DFT results

With r2SCAN meta-GGA, we obtain for Pt12In3Ge [P4/mmm, no. 123] a ΔE_hull of 25 meV atom⁻¹, an energy of cohesion of 5.34 eV per atom, a DOS at E_F of 0.68 per eV per atom, a bare linear specific-heat coefficient γ_b of 25.8 mJ/(mol K²), a calculated density of 17.98 g/cm3 and a formation energy with SOC of -0.359 eV per atom.
Calculations on Sc3GaO6 [Cmc21, no. 36] with r2SCAN meta-GGA yield a C_v(50 K) of 16 J/(mol K), a C_v(100 K) of 62 J/(mol K), a C_v(200 K) of 144 J/(mol K), a C_v(298 K) of 187 J/(mol K), a C_v(600 K) of 230 J/(mol K) and a C_v(1000 K) of 242 J/(mol K).
Calculations on Y10RuZn3 [P63/mmc, no. 194] with r2SCAN meta-GGA yield a ΔE_hull of 14 meV atom⁻¹, an energy of cohesion of 3.95 eV per atom, a DOS at E_F of 0.78 per eV per atom, a bare linear specific-heat coefficient γ_b of 25.9 mJ/(mol K²) and a calculated density of 5.24 g/cm3.
With r2SCAN meta-GGA, we obtain for VW3Cr4 [P4/mmm, no. 123] a ΔE_hull of 143 meV atom⁻¹, an energy of cohesion of 5.22 eV per atom, a DOS at E_F of 0.33 per eV per atom, a bare linear specific-heat coefficient γ_b of 6.16 mJ/(mol K²), a calculated density of 12.52 g/cm3 and a formation energy with SOC of 0.104 eV per atom.
Calculations on Th3Ni3Sn4 [I-43d] with r2SCAN meta-GGA yield a ΔE_hull of 20 meV atom⁻¹, an energy of cohesion of 5.12 eV per atom, a DOS at E_F of 1.08 per eV per atom, a bare linear specific-heat coefficient γ_b of 25.4 mJ/(mol K²), a calculated density of 9.94 g/cm3 and a formation energy with SOC of -0.647 eV per atom.
With r2SCAN meta-GGA, we obtain for Zr2Ni2Sn [P42/mnm, no. 136] a ΔE_hull of 37 meV atom⁻¹, an energy of cohesion of 5.39 eV per atom, a DOS at E_F of 0.54 per eV per atom, a bare linear specific-heat coefficient γ_b of 6.40 mJ/(mol K²), a calculated density of 8.16 g/cm3 and a formation energy with SOC of -0.598 eV per atom.
With r2SCAN meta-GGA, we obtain for SrIn5Ga2 [Immm, no. 71] a ΔE_hull of 83 meV atom⁻¹, an energy of cohesion of 2.63 eV per atom, a DOS at E_F of 0.34 per eV per atom, a bare linear specific-heat coefficient γ_b of 6.40 mJ/(mol K²) and a calculated density of 6.35 g/cm3.
With r2SCAN+rVV10, we obtain for MgCdTe2 [P3m1] a lattice vibrational entropy at 50 K of 36.4 J/(mol K), a lattice vibrational entropy at 100 K of 77.6 J/(mol K), a lattice vibrational entropy at 200 K of 135.2 J/(mol K), a lattice vibrational entropy at 298 K of 172.4 J/(mol K), a lattice vibrational entropy at 600 K of 240.4 J/(mol K) and a lattice vibrational entropy at 1000 K of 291.2 J/(mol K).
With r2SCAN meta-GGA, we obtain for Mg2NiAu [Fm-3m, no. 225] a lowest ω_opt(Γ) (< 0 if imaginary) of 100.5 cm^-1, a coefficient of linear expansion at 300 K averaged over the three principal axes of 17.13 ppm/K, an overall Grueneisen parameter (T = 300 K) of 2.006, an isobaric heat capacity at 300 K of 96.72 J/(mol K) and an entropy at 298.15 K of 139.40 J/(mol K).
Calculations on La3SiN [Pnma] with r2SCAN+rVV10 yield a ΔE_hull of 19 meV atom⁻¹, an energy of cohesion of 5.45 eV per atom, a DOS at E_F of 0.83 per eV per atom, a bare linear specific-heat coefficient γ_b of 9.80 mJ/(mol K²) and a calculated density of 6.12 g/cm3.
With PBEsol+DMFT, we obtain for ScTiCu [P4/nmm, no. 129] a γ of 12.684 mJ/(mol K²).
Calculations on a-Mo76Fe15N9 with r2SCAN meta-GGA (remark: a learned potential made the glass; some cells are partly ordered) yield a vibrational entropy S_vib at 300 K of 3.75 k_B per atom and a zero-point energy per atom of 36.4 meV atom⁻¹.
With PET-MAD, by thermodynamic integration, we obtain for Ti3SiN [Cmcm] a T_m (universal MLIP) of 2645 K, a heat of fusion by a universal potential of 233.5 kJ/mol and a volume change on melting (universal potential) of 9.5 %.
Calculations on AuInBi [C2/m] with r2SCAN+rVV10 yield a ΔE_hull of 38 meV atom⁻¹, an energy of cohesion of 3.14 eV per atom, a DOS at E_F of 0.34 per eV per atom, a bare linear specific-heat coefficient γ_b of 2.37 mJ/(mol K²), a calculated density of 11.15 g/cm3 and a formation energy with SOC of -0.140 eV per atom.
Calculations on Ti4FeCo [P4/mmm, no. 123] with r2SCAN meta-GGA yield a ΔE_hull of 46 meV atom⁻¹, an energy of cohesion of 4.86 eV per atom, a DOS at E_F of 0.94 per eV per atom, a bare linear specific-heat coefficient γ_b of 13.38 mJ/(mol K²) and a calculated density of 5.88 g/cm3.
Calculations on Ta2GaAl [Cmcm, no. 63] with r2SCAN meta-GGA yield a ΔE_hull of 76 meV atom⁻¹, an energy of cohesion of 5.87 eV per atom, a DOS at E_F of 0.43 per eV per atom, a bare linear specific-heat coefficient γ_b of 4.08 mJ/(mol K²), a calculated density of 11.72 g/cm3 and a formation energy with SOC of -0.296 eV per atom.
With r2SCAN, harmonic, at constant volume, we obtain for CsMg4B3N6 [P-1, no. 2] (element: Cs) a lattice specific heat at 298 K in the harmonic approximation (r2SCAN) of 234 J/(mol K).
With r2SCAN meta-GGA, we obtain for ZnGa12Al6 [R-3, no. 148] a ΔE_hull of 119 meV atom⁻¹, an energy of cohesion of 2.89 eV per atom, a DOS at E_F of 0.34 per eV per atom, a bare linear specific-heat coefficient γ_b of 15.4 mJ/(mol K²) and a calculated density of 5.23 g/cm3.
With r2SCAN meta-GGA, we obtain for FrClF4 [C2/c, no. 15] a C_v(50 K) of 60.0 J/(mol K), a C_v(100 K) of 86.4 J/(mol K), a C_v(200 K) of 117.0 J/(mol K), a C_v(298 K) of 130.8 J/(mol K), a C_v(600 K) of 144.0 J/(mol K) and a C_v(1000 K) of 147.6 J/(mol K).
Calculations on Ti2NbZn2 [P-1] with r2SCAN meta-GGA yield a ΔE_hull of 115 meV atom⁻¹, an energy of cohesion of 3.84 eV per atom, a DOS at E_F of 0.78 per eV per atom, a bare linear specific-heat coefficient γ_b of 9.15 mJ/(mol K²) and a calculated density of 6.66 g/cm3.
With r2SCAN+rVV10, we obtain for HgCdTeSe [R3m, no. 160] a C_v(50 K) of 53.2 J/(mol K), a C_v(100 K) of 81.2 J/(mol K), a C_v(200 K) of 94.4 J/(mol K), a C_v(298 K) of 97.2 J/(mol K), a C_v(600 K) of 99.2 J/(mol K) and a C_v(1000 K) of 99.6 J/(mol K).
With r2SCAN meta-GGA, we obtain for HfNiRhGa [F-43m, no. 216] a ΔE_hull of 91 meV atom⁻¹, an energy of cohesion of 5.53 eV per atom, a DOS at E_F of 0.38 per eV per atom, a bare linear specific-heat coefficient γ_b of 3.56 mJ/(mol K²), a calculated density of 11.62 g/cm3 and a formation energy with SOC of -0.706 eV per atom.
Calculations on CeNi2Zn [P63/mmc] with r2SCAN meta-GGA yield a ΔE_hull of 46 meV atom⁻¹, an energy of cohesion of 4.01 eV per atom, a bare linear specific-heat coefficient γ_b of 10.04 mJ/(mol K²) and a calculated density of 8.72 g/cm3.
Calculations on a-Si10C83N7 (mass density 3.096 g cm⁻³) with r2SCAN+rVV10 (remark: a learned potential made the glass; the glass is under strong stress) yield a vibrational entropy S_vib at 300 K of 0.649 k_B per atom and a zero-point energy per atom of 156 meV atom⁻¹.